Co₂Mn₁₃ [C2/m, monoclinic], at 5 GPa by DFT-PBEsol (remark: doubtful) → net magnetic moment 0.1 μB/atom
AuAgPt₂ [P4mm, tetragonal] by DFT (r2SCAN) → interband ε2 (0.5 eV) 68, interband ε2 (0.75 eV) 54, interband ε2 (1 eV) 46, interband ε2 (1.25 eV) 34, interband ε2 (1.5 eV) 26, interband ε2 (2 eV) 18
ZnBa₂N₂ [I4/mmm, tetragonal] by GW (G0W0 from r2SCAN) → calculated band gap 1.4 eV
ScY₃Mg₂ [P4/mmm, tetragonal], [100] axis strained uniaxially by +3% by DFT (r2SCAN) → lowest optical phonon at the zone centre (negative if imaginary) 80.12 cm⁻¹